Crystal; Space group; Method; Remark; Result
WMoRuPt; Pmmm; PET-OMAD-S (machine-learned potential); -; "lowest ω_opt(Γ) (< 0 if imaginary) 107.9 cm^-1; average linear CTE at 300 K 6.251 ppm/K; heat-capacity-weighted average of the mode Grüneisen parameters at 300 K 2.022; constant-pressure heat capacity at 300 K 96.08 J/(mol K); entropy at 298.15 K 135.84 J/(mol K)"
BaCu3Si; #129; r2SCAN meta-GGA; -; "ΔE_hull 97 meV/atom; cohesive energy of the solid 3.82 eV per atom; total DOS at the Fermi energy 0.43 per eV per atom; bare electronic specific heat coefficient γ 5.10 mJ/(mol K²); D_calc 6.22 g/cm3"
Au10In3 with Fe substituted for 4 of the 20 Au atoms; -; r2SCAN meta-GGA; it fails the test of stability; "relative volume change upon formation from the pure elements -5.11 %; heat of formation (ΔH_form) -0.0547 eV/atom; energy relative to the lowest-energy decomposition products 0.0763 eV/atom"
Nb3Si; #82; r2SCAN meta-GGA; -; "phonon contribution to the entropy (T = 50 K) 8.0 J/(mol K); phonon contribution to the entropy (T = 100 K) 33.2 J/(mol K); phonon contribution to the entropy (T = 200 K) 80.4 J/(mol K); phonon contribution to the entropy (T = 298 K) 114.8 J/(mol K); phonon contribution to the entropy (T = 600 K) 180.8 J/(mol K); phonon contribution to the entropy (T = 1000 K) 231.2 J/(mol K)"
YBiSe3; #11; r2SCAN+rVV10; -; "C_V,m at 50 K 55.5 J/(mol K); C_V,m at 100 K 96.0 J/(mol K); C_V,m at 200 K 116.0 J/(mol K); C_V,m at 298 K 120.5 J/(mol K); C_V,m at 600 K 123.5 J/(mol K); C_V,m at 1000 K 124.5 J/(mol K)"
Mg3ZnGa; #1; r2SCAN meta-GGA; -; "ΔE_hull 101 meV/atom; cohesive energy of the solid 1.94 eV per atom; total DOS at the Fermi energy 0.34 per eV per atom; bare electronic specific heat coefficient γ 4.00 mJ/(mol K²); D_calc 3.57 g/cm3"
Sr4Mg3; I4/mmm; r2SCAN meta-GGA; -; "ΔE_hull 61 meV/atom; cohesive energy of the solid 1.77 eV per atom; total DOS at the Fermi energy 0.90 per eV per atom; bare electronic specific heat coefficient γ 14.91 mJ/(mol K²); D_calc 2.50 g/cm3"
La2Ni2Zn3Al; Cm; r2SCAN meta-GGA; -; "ΔE_hull 17 meV/atom; cohesive energy of the solid 3.59 eV per atom; total DOS at the Fermi energy 0.36 per eV per atom; bare electronic specific heat coefficient γ 6.88 mJ/(mol K²); D_calc 6.90 g/cm3"
CsCl-type LuPd; -; DFT (PBEsol); -; "average linear CTE at 300 K 12.62 ppm/K; heat-capacity-weighted average of the mode Grüneisen parameters at 300 K 2.012; constant-pressure heat capacity at 300 K 50.94 J/(mol K); entropy at 298.15 K 94.76 J/(mol K)"
Zr6AlSe2; Pnnm; r2SCAN meta-GGA; -; "ΔE_hull 0.0 meV/atom; cohesive energy of the solid 5.61 eV per atom; total DOS at the Fermi energy 0.63 per eV per atom; bare electronic specific heat coefficient γ 13.32 mJ/(mol K²); D_calc 6.49 g/cm3"
LiY2Ir; #225; r2SCAN meta-GGA; -; "ΔE_hull 0.0 meV/atom; cohesive energy of the solid 4.83 eV per atom; total DOS at the Fermi energy 0.51 per eV per atom; bare electronic specific heat coefficient γ 4.80 mJ/(mol K²); D_calc 7.46 g/cm3; formation enthalpy with spin-orbit coupling -0.587 eV per atom"
Pd6AuZn2; #69; r2SCAN meta-GGA; -; "ΔE_hull 26 meV/atom; cohesive energy of the solid 3.76 eV per atom; total DOS at the Fermi energy 0.45 per eV per atom; bare electronic specific heat coefficient γ 9.63 mJ/(mol K²); D_calc 12.01 g/cm3; formation enthalpy with spin-orbit coupling -0.322 eV per atom"